Computed values

formula	space group	case	functional	result	experiment
lanthanum palladium phosphide (La2Pd6P3)	P-62m	-	DFT-r2SCAN	interband ε2 (3 eV) 11; interband ε2 (5 eV) 6.6	-
Ti4NbCN4	I4/mmm	-	DFT-r2SCAN	net moment 0.00 μB per atom	-
TiMnIrSi	F-43m	-	DFT-r2SCAN	energy above hull 80 meV/atom; cohesive energy 5.66 eV/atom; density 10.55 g/cm³; formation energy with spin-orbit coupling -0.731 eV/atom	-
hexagonal CdS (11-20) with a cubic CsAu (110) overlayer	-	-	r²SCAN+rVV10	work of separation 0.46 J/m²; shortest distance across 2.80 Å; interface dipole -1.80 eV	-
Sn2PtS3Se3	P3m1	(0001) plane strained biaxially by -0.8%	r²SCAN+D3(BJ)	energy relative to the unstrained cell 1.588 meV/atom; mean in-plane stress, positive in tension -1.352 GPa	-
gadolinium titanium oxide (Gd2TiO5)	P2_1/c	-	r²SCAN shifted to the HSE06 gap	refractive index at 589 nm (at 31° from c) 1.95; refractive index at 589 nm (at 39° from a) 2.04; refractive index at 589 nm (along b) 2.06	-
ordered Hf0.5Zr0.5O2	Pc	interstitial H atom complexed with W at the Hf position (H_i–W_Hf), long-range-ordered alloy	DFT-r2SCAN	transition level above valence band (+3/+2) 2.30 eV; transition level above valence band (+2/+1) 2.56 eV; transition level above valence band (+1/0) 2.87 eV; transition level above valence band (0/-1) 3.43 eV; transition level above valence band (-1/-2) 3.77 eV	-
Ca2AuN	Cmcm	(110) surface, 10.3 Å film	HSE06+D3(BJ)	surface ionization energy 2.67 eV	-
orthorhombic Y2TiO5	-	Mg at the Y position (Mg_Y), 4c (0.12, 0.25, 0.22)	DD-RSH-CAM	transition level above valence band (0/-1) 2.06 eV; transition level below conduction band (0/-1) 4.85 eV	-
iridium silicide (Ir2Si)	R-3m	-	DFT-r2SCAN	density 15.45 g/cm³; energy above competing phases 376 meV/atom; cohesive energy 6.50 eV/atom; states at Fermi level 0.82 per eV per atom	Ir2Si (Pnma): density = 17.066 g/cm³ (X-ray)
RbGaUCl6	P-31c	-	r²SCAN+U	mean Bader charge (Rb) 0.90 e; mean Bader charge (Ga) 0.78 e; mean Bader charge (U) 2.44 e; mean Bader charge (Cl) -0.68 e	-
Mn2InUO6	R3	-	r²SCAN+U	net moment 0.10 μB per atom	-
ZrTiCu intermetallic	P4/mmm	-	DFT-r2SCAN	interband ε2 (3 eV) 10; interband ε2 (5 eV) 8.4	-
ordered Mg0.5Cd0.5Te	P-4m2	-	r²SCAN and r²SCAN+rVV10	largest Pockels coefficient 4.23 pm/V; largest n3r 62.8 pm/V; largest n3r over the permittivity along the field 7.25 pm/V	-
strontium palladium tin boride (Sr2Pd6SnB)	R-3m	-	DFT-r2SCAN	quadrupole coupling size (Pd) 89.0 MHz; highest NQR line (Pd) 25.5 MHz; field gradient Vzz (Sn) -22.8 ×10²¹ V/m²; field gradient's asymmetry (Sn) 0.00; field gradient Vzz (B) 0.09 ×10²¹ V/m²; field gradient's asymmetry (B) 0.00	-
lithium niobium oxide (Li7Nb12O24)	P-1	-	DFT-r2SCAN	elastic constant (C45) -0.1 GPa; elastic constant (C46) 0.3 GPa; elastic constant (C56) 0.0 GPa	-
barium erbium silver selenide (BaErAgSe3)	Cmcm	-	r²SCAN+rVV10	mean Bader basin volume (Ag) 19.8 Å³; mean Bader basin volume (Ba) 26.6 Å³; mean Bader basin volume (Er) 15.6 Å³; mean Bader basin volume (Se) 31.8 Å³	-
gaudefroyite (Ca4Mn3O3(BO3)3(CO3))	-	-	r²SCAN+U	free path beyond which half of the heat is carried at 300 K by the Boltzmann equation in r2SCAN+U 28.1 nm; share of the heat-carrying phonons' scattering that is by four-phonon collisions at 300 K by the Boltzmann equation in r2SCAN+U 11.7 %	-
sodium cadmium osmium oxide (Na3Cd3OsO8)	R-3m	-	DFT-r2SCAN	field gradient Vzz (Na) -0.82 ×10²¹ V/m²; field gradient's asymmetry (Na) 0.02; quadrupole coupling size (Na) 2.06 MHz; highest NQR line (Na) 1.03 MHz; field gradient Vzz (Cd) -13.7 ×10²¹ V/m²; field gradient's asymmetry (Cd) 0.86	-
lithium calcium gallium nitride (LiCaGaN2)	P2_1/c	absolute temperature 300 K	DFT-r2SCAN	frequency below which heat is carried in 100 nm grains (50%) 97 cm-1; frequency below which heat is carried in 100 nm grains (90%) 228 cm-1	-
In3P2Sb	I-4m2	-	DFT-PBEsol	volume 28.2 Å³ per atom	-
Zn4SiS6	Cc	-	DFT-r2SCAN	mean Bader basin volume (Zn) 13.1 Å³; mean Bader basin volume (Si) 5.0 Å³; mean Bader basin volume (S) 26.6 Å³	-
lithium aluminum iodide (LiAlI4)	I-4	(100) plane strained biaxially by -1.5%	Hartree-Fock+SOC	lowest optical phonon at the zone centre (negative if imaginary) 23.83 cm⁻¹	-
Ti2MnAg intermetallic	P4/mmm	-	DFT-r2SCAN	unscreened plasma energy of free electrons 3.98 eV; least unscreened plasma energy over polarisations 3.52 eV; lowest plasmon 11.36 eV; sunlight absorbed by an opaque piece 42 %; daylight through a 10 nm film 19 %; width of hyperbolic range 0.00 eV	-
cubic HgTe	F-43m	-	r²SCAN+rVV10	vibrational free energy (50 K) 12 meV/atom; vibrational free energy (100 K) 0.0 meV/atom; vibrational free energy (200 K) -39 meV/atom; vibrational free energy (298 K) -90 meV/atom; vibrational free energy (600 K) -292 meV/atom; vibrational free energy (1000 K) -618 meV/atom	-
Cs9(CN)2I7	C2/m	-	DFT-r2SCAN	shear modulus 7 GPa; Young's modulus 17 GPa	-
copper manganese telluride (CuMnTe4)	P2_1/c	-	r²SCAN+rVV10	energy of formation -0.21 eV per atom	-
strontium plutonium iodide (SrPuI4)	C2/m	-	r²SCAN+rVV10	mean Bader charge (Sr) 1.53 e; mean Bader charge (Pu) 1.43 e; mean Bader charge (I) -0.74 e	-
barium samarium scandium oxide (BaSm2Sc2O7)	P4_2/mnm	-	DFT-r2SCAN	distance to the next valence band 0.00 eV	-
calcium ruthenium oxide (Ca6RuO8)	Fm-3m	-	PBEsol+U	highest polar longitudinal frequency 583 cm-1	-
potassium silver zirconium selenide (KAg3ZrSe4)	P-43m	-	PET-OMat-S (machine-learned potential)	bulk modulus 28 GPa	-
BeMnSi2O6	C2/c	-	r²SCAN+U	mean Bader basin volume (Be) 1.4 Å³; mean Bader basin volume (Mn) 10.7 Å³; mean Bader basin volume (Si) 2.8 Å³; mean Bader basin volume (O) 15.1 Å³	-